When Pb2Co2RuMn (P-3m1) is calculated with GGA-PBE, the cell volume V (Z = 1) is 95.62 Å³.

When AlMnBa2N3 (P-1) is calculated with r²SCAN, the unit-cell volume is 239.1 Å³ and the number of formula units Z is 2.

When In8CuTc2 (P4/mmm) is calculated with r²SCAN, the conventional cell volume is 250.4 Å³ and the number of formula units Z is 1.

When Ag2Na4Br5Cl (Cmmm) is calculated with GGA-PBEsol, the unit-cell volume is 581.0 Å³ and the number of formula units Z is 2.

We ran r2SCAN+U+rVV10 on FeTaO4 (P2/c) and found that its unit cell volume is 147.6 Å³ and its number of formula units Z is 2.

When Nb2Pt3S8 (P-3m1) is calculated with SCAN+rVV10, the cell volume is 322.6 Å³, the number of atoms in the cell is 13 and the volume per atom is 24.82 Å³.

When CrCo2Si (Fm-3m) is calculated with r²SCAN, the volume of the conventional unit cell (Z = 4) is 174.6 Å³.

We ran HSEsol on diamond-cubic Ge and found that its conventional cell volume (8 atoms) is 178.7 Å³.

We ran r²SCAN on KCr3S5 (C2/m) and found that its volume of the unit cell (36 atoms) is 690.8 Å³ and its volume per atom is 19.19 Å³.

When VNa3H6 (R-3) is calculated with HSE, the volume of the conventional unit cell (hexagonal axes, 30 atoms) is 353.0 Å³.

When Ti2VNbSi4 (Pmmm) is calculated with r²SCAN, the unit cell volume is 114.9 Å³ and the number of formula units Z is 1.

We ran PET-OMat-S (machine-learned potential) on Ba2AlTe4 (P21/m) and found that its cell volume V is 531.5 Å³ and its number of formula units Z is 2.